Simulation summary

## cubic SrF2 (space group Fm-3m)
BLYP results
volume of the conventional unit cell (12 atoms): 209.1 Å³

## ordered Sn0.25Ge0.625Si0.125 (space group R3m, No. 160)
r2SCAN results
unit cell volume (hexagonal axes, 24 atoms): 610.8 Å³